Formula; Symmetry; Method; Highest spin moment in any atom-centred sphere [μB]
PaSnBr6; C2/m; r²SCAN+rVV10; 0.97